Ga$_3$As$_2$Sb [Pmn2$_1$, orthorhombic] was studied in HSE06, where its computed VBM–CBM gap equals 0.62 eV.